First-principles data

Within r2SCAN, cubic AlGa7As8 (F-43m, No. 216) is found to have a hole Fröhlich polaron binding energy of 6 meV and a Fröhlich polaron binding energy E_p (electron) of 2 meV.
chalcopyrite silver indium disulfide (I-42d, No. 122) was studied in r2SCAN, where its hole Fröhlich polaron binding energy equals 26 meV and its Fröhlich polaron binding energy E_p (electron) equals 12 meV.
Within r2SCAN, cubic AlIn7P8 (F-43m, No. 216) is found to have a hole Fröhlich polaron binding energy of 15 meV and a Fröhlich polaron binding energy E_p (electron) of 6 meV.
Within r2SCAN, cubic TiSr6O8 (Fm-3m, No. 225) is found to have a hole Fröhlich polaron binding energy of 282 meV and a Fröhlich polaron binding energy E_p (electron) of 233 meV.